DFT results

Q: What does LAK give for MnNF (Pmn21)?
A: The total spin moment is 0.00 μB/formula unit.